First-principles data

Compound & Method & Remark & Static permittivity of the film's bulk crystal along the normal & Electronic permittivity of the film's bulk crystal along the normal \\
\hline
AlGaN$_2$(010)/hexagonal Co(10$\bar{1}$1) interface & r²SCAN+rVV10 & this method missed its lab check & 8.62 & 4.74 \\
Ca(OH)$_2$(0001)/α-W(110) interface & r²SCAN+rVV10 & this method missed its lab check & 4.34 & 2.49 \\
Pnma CaZrO3(010) on Fm-3m VN(100) & r²SCAN+rVV10 & this method missed its lab check & 49.4 & 4.23 \\
LaOBr(001)/NiAl(110) interface & r²SCAN+rVV10 & this method missed its lab check & 11.1 & 4.27 \\
rhombohedral Ga$_2$O$_3$(01$\bar{1}$2)/Ru(10$\bar{1}$1) interface & r²SCAN+rVV10 & this method missed its lab check & 13.9 & 4.04 \\